DFT results

V3AlN2 [P63/mmc] by SevenNet-l3i5 (machine-learned potential) → volume of the conventional unit cell (12 atoms) 131.8 Å³
Ga4As3N [P-43m] by PET-OMAD-S (machine-learned potential) → cell volume (Z = 1) 155.2 Å³